Simulation summary

With r2SCAN meta-GGA, we obtain for PdKH2 (Cmcm) a magnetic moment of 0.00 μB per formula unit. With r²SCAN+rVV10, we obtain for C14H16CuN6S2 (Cmc21) a net moment of 1.00 μB/formula unit. Calculations on ZrGeTe (P4/nmm) with r2SCAN meta-GGA yield a total spin moment per formula unit of 0.00 μB. With r2SCAN meta-GGA, we obtain for Ge5As4 (C2/m) a total spin moment of 0.00 μB per formula unit. With r²SCAN+D4, we obtain for α-Bi2O2(SeO3) (Aem2) a net moment of 0.00 μB/formula unit. With r²SCAN+rVV10, we obtain for PbZnO6H6 (R-3) a total magnetic moment per formula unit of 0.00 μB. Calculations on NbNi2PO7 (Cm) with r2SCAN meta-GGA (remark: not the ground state) yield a magnetic moment per formula unit of 4.00 μB. Calculations on RhRuV2 (C2/m) with r2SCAN meta-GGA yield a net magnetic moment of 0.00 μB/formula unit. Calculations on CoFe3Si4 (R3) with PBEsol+SOC yield a net magnetic moment of 1.63 μB per formula unit. Calculations on VSbO4Se (P4/nmm) with r²SCAN+U+rVV10 (remark: the magnetic order is undecided) yield a total spin moment of 0.1 μB per formula unit. With r2SCAN meta-GGA, we obtain for Sr3As2O6 (R-3m) a magnetic moment of 0.00 μB/formula unit. Calculations on Fe5Cu3 (I4/mmm) with r2SCAN meta-GGA (remark: another spin order may be lower) yield a total magnetic moment of 13.93 μB/formula unit.